First-principles data

We ran DFT-PBEsol on In5GaP2As4 [P4mm] and found that its conventional cell volume (Z = 1) is 255.8 Å³ and its volume per atom is 21.32 Å³.